Simulation summary

CaCu4Sn2 in I4/mcm, tetragonal was studied in r²SCAN, where its field gradient Vzz (Ca) equals 3.37 ×10²¹ V/m², its field gradient's asymmetry (Ca) equals 0.00, its quadrupole coupling size (Ca) equals 3.32 MHz, its highest NQR line (Ca) equals 0.712 MHz, its field gradient Vzz (Cu) equals -2.13 ×10²¹ V/m² and its field gradient's asymmetry (Cu) equals 0.37. Within r²SCAN, La2CuPuS5 in Cmc21, orthorhombic is found to have a field gradient Vzz (Cu) of 4.17 ×10²¹ V/m², a field gradient's asymmetry (Cu) of 0.03, a quadrupole coupling size (Cu) of 22.2 MHz and a highest NQR line (Cu) of 11.1 MHz. Within r²SCAN, LaRu2PN in Cmcm, orthorhombic is found to have a field gradient Vzz (La) of -3.60 ×10²¹ V/m², a field gradient's asymmetry (La) of 0.47, a quadrupole coupling size (La) of 17.9 MHz, a highest NQR line (La) of 3.75 MHz, a field gradient Vzz (Ru) of 5.45 ×10²¹ V/m² and a field gradient's asymmetry (Ru) of 0.71. Within r²SCAN, YZrCu6 in Pmm2 is found to have a field gradient Vzz (Y) of -3.27 ×10²¹ V/m², a field gradient's asymmetry (Y) of 0.55, a field gradient Vzz (Zr) of 2.53 ×10²¹ V/m², a field gradient's asymmetry (Zr) of 0.08, a quadrupole coupling size (Zr) of 10.8 MHz and a highest NQR line (Zr) of 3.22 MHz.